Q: What does r²SCAN+rVV10 give for monoclinic Rb2Hg2PdCl8 (rubidium mercury palladium chloride) (C2/m)?
A: The formation energy is -1.32 eV per atom.

Q: What does DFT (r2SCAN) give for monoclinic copper metaphosphate (CuP2O6) (C2/c)?
A: The formation energy is -1.94 eV per atom.

Task: estimate the DFT (r2SCAN) result for tetragonal ScZrV2P2 (scandium zirconium vanadium phosphide) (I4mm).
Answer: formation energy -1.22 eV per atom

Q: What does hybrid DFT (HSE06) give for tetragonal ordered Hf0.5Zr0.5Ag5 (I4/mmm)?
A: The formation energy is 0.04 eV per atom.

Q: What does DFT (r2SCAN) give for tetragonal ThRu4B4 (thorium ruthenium boride) (I4_1/acd)?
A: The formation energy is -0.58 eV per atom.

Q: What does PET-OMat-S+D3(BJ) (machine-learned potential) give for trigonal Pb2S5SeZr (P3m1)?
A: The formation energy is -0.59 eV per atom.

Task: estimate the hybrid DFT (HSE06) result for In3Al4P4As3 (R3m).
Answer: formation energy -0.50 eV per atom

Q: What does DFT (r2SCAN) give for orthorhombic Am2Pd2Zn intermetallic (Immm)?
A: The formation energy is -0.64 eV per atom.

Q: What does DFT (r2SCAN) give for monoclinic Na3YBi2S6 (sodium yttrium bismuth sulfide) (C2/m)?
A: The formation energy is -1.30 eV per atom.

Q: What does DFT (r2SCAN) give for a random mixed crystal of Cu0.625Ag0.375AlS2 (I-42d)?
A: The formation energy is -0.94 eV per atom.

Task: estimate the DFT (r2SCAN) result for orthorhombic Pb2HfO6 (lead hafnium oxide) (Pbcn).
Answer: formation energy -1.89 eV per atom

Task: estimate the HSE06+D3 result for Ho2PoS2 (Immm).
Answer: formation energy -2.00 eV per atom

Q: What does DFT (r2SCAN) give for tetragonal Li3Pd4Sb (lithium palladium antimonide) (I4/mmm)?
A: The formation energy is -0.54 eV per atom.

Task: estimate the DFT (r2SCAN) result for tetragonal KN12NbSr5Ti4V (P4mm).
Answer: formation energy -1.44 eV per atom

Q: What does DFT (r2SCAN) give for hexagonal GdIr3B2 (gadolinium iridium boride) (P6/mmm)?
A: The formation energy is -0.74 eV per atom.

Q: What does DFT (PBEsol) give for orthorhombic CdSSeTe2Zn3 (Amm2)?
A: The formation energy is -0.50 eV per atom.

Task: estimate the hybrid DFT (HSE06) result for MnPd (Pm-3m).
Answer: formation energy -0.72 eV per atom

Q: What does DFT (r2SCAN) give for La4Al3GaO12 (P-1)?
A: The formation energy is -3.45 eV per atom.

Task: estimate the r²SCAN0 result for CsCl-type AuTm (Pm-3m).
Answer: formation energy -0.95 eV per atom

Task: estimate the DFT (LDA) result for tetragonal CoNi3 intermetallic (I4/mmm).
Answer: formation energy 0.00 eV per atom

Q: What does r²SCAN+rVV10 give for monoclinic Am2RbS8Sb (Cm)?
A: The formation energy is -1.09 eV per atom.

Task: estimate the DFT (r2SCAN) result for monoclinic B3In2P4Sb (Cm).
Answer: formation energy -0.02 eV per atom

Task: estimate the r²SCAN+rVV10 result for chalcopyrite As2MgSn.
Answer: formation energy -0.40 eV per atom

Q: What does DFT (r2SCAN) give for trigonal AsNaTe2Zr2 (P-3m1)?
A: The formation energy is -1.23 eV per atom.

Q: What does r²SCAN+rVV10 give for tetragonal Ra2ZrSe4 (radium zirconium selenide) (I4/mmm)?
A: The formation energy is -2.02 eV per atom.

Task: estimate the DFT (LDA) result for BaPt2Ge (P63/mmc) (remark: doubtful: it includes the strain energy of another functional's geometry).
Answer: formation energy -0.68 eV per atom

Task: estimate the SCAN result for tetragonal Fe2Ru9Au intermetallic (P4/mmm) (remark: doubtful: it includes the strain energy of another functional's geometry).
Answer: formation energy 0.25 eV per atom

Q: What does DFT (r2SCAN) give for rhombohedral Ge3Hf3N8 (R-3m) (remark: doubtful: two programs disagree under PBEsol)?
A: The formation energy is -0.76 eV per atom.

Q: What does DFT (r2SCAN) give for Sc4AlN2S (P-6m2)?
A: The formation energy is -1.67 eV per atom.

Task: estimate the hybrid DFT (HSE06) result for rhombohedral SrPdH6 (strontium palladium hydride) (R-3m).
Answer: formation energy -0.30 eV per atom

Q: What does r²SCAN-L give for tetragonal Ta2NbPd intermetallic (P4/mmm)?
A: The formation energy is -0.08 eV per atom.

Q: What does PET-MAD-S 1.6 (machine-learned potential) give for monoclinic ordered Sc0.5Al0.5N (P2/m)?
A: The formation energy is -1.77 eV per atom.